First-principles data

tetragonal GeTiO₄ [P4̄m2] by AM05 -> cell volume 58.85 Å³, number of formula units Z 1
trigonal Al₂Ni₃Ge [P3̄m1] by r2SCAN -> unit cell volume (6 atoms) 70.92 Å³, volume per atom 11.82 Å³
cubic Rh₄Hf₄Sb₃As [P4̄3m] by LAK -> unit cell volume 247.8 Å³, number of formula units Z 1
monoclinic PtSnSSe₃ [Cm] by rev-vdW-DF2 -> volume of the conventional unit cell (Z = 2) 277.4 Å³
hexagonal HfW₃S₈ [P6̄m2] by GFN1-xTB (tight binding) -> unit cell volume (Z = 1) 217.1 Å³
orthorhombic Ag₃Sb [Pmmn] by PET-OMat-S (machine-learned potential) -> unit cell volume (8 atoms) 158.5 Å³, volume per atom 19.81 Å³
SiC [C2/m] by LDA -> unit cell volume 171.1 Å³, number of formula units Z 8
N2Te3O [Cc] by rVV10 -> unit cell volume (24 atoms) 496.7 Å³
GeTe [P63mc] by PBEsol -> cell volume (4 atoms) 131.2 Å³
monoclinic CuBO₂ [C2/m] by PBEsol -> cell volume V 173.7 Å³, number of formula units Z 4
FeNiGe [P63/mmc] by r2SCAN -> unit-cell volume 72.78 Å³, number of atoms in the cell 6, volume per atom 12.13 Å³
tetragonal ZnMgBa₂As₂F₂ [P4̄m2] by r2SCAN -> cell volume (8 atoms) 178.1 Å³
rhombohedral Sn₂NaN₂ [R3̄m] by r²SCAN+rVV10 -> unit-cell volume (hexagonal axes) 231.9 Å³, number of formula units Z 3
cubic MgCaSi [F4̄3m] by PET-MAD-S 1.6+D3(BJ) (machine-learned potential) -> unit cell volume (12 atoms) 300.7 Å³
zincblende CdTe [F4̄3m] by PBE+D3(BJ) -> unit cell volume 274.2 Å³, number of formula units Z 4
monoclinic SnZrSSe₃ [Cm] by PET-MAD-S 1.6+D3(BJ) (machine-learned potential) -> conventional cell volume 302.4 Å³, number of atoms in the cell 12
CaUN2 [I41/amd] by PBE -> unit cell volume (16 atoms) 238.4 Å³
monoclinic Rh₂TeBr₅ [C2/m] by r²SCAN+D4 -> cell volume V 825.6 Å³, number of atoms in the cell 32
rhombohedral NiTiSi₄ [R3̄m] by MACE-MPA-0 (machine-learned potential) -> unit-cell volume (hexagonal axes, 18 atoms) 266.0 Å³, volume per atom 14.78 Å³
orthorhombic ordered Sn₀.₂₅Ge₀.₇₅O₂ [Immm] by r²SCANh -> unit-cell volume 237.4 Å³, number of atoms in the cell 24
trigonal Cr₂Te₃ [P3̄1c] by r2SCAN -> unit cell volume 514.8 Å³, number of atoms in the cell 20
tetragonal CdI₂O₆ [I4̄] by r²SCAN+rVV10 -> unit cell volume 552.2 Å³, number of formula units Z 4
double perovskite MoErSr₂O₆ by r2SCAN -> cell volume V (20 atoms) 274.0 Å³
triclinic In₃BaS₅Cl [P1] by r²SCAN+rVV10 -> unit cell volume (Z = 1) 263.5 Å³, volume per atom 26.35 Å³